Computed values

Ti2GaC (R3m) / DFT-r2SCAN / ρ_ph(300 K) in the ab plane: 10.60 uOhm cm / e-ph resistivity at 300 K (I ∥ c): 102.2 uOhm cm / electron-phonon coupling strength λ: 0.181 / average distance an electron travels between collisions at 300 K: 12.90 nm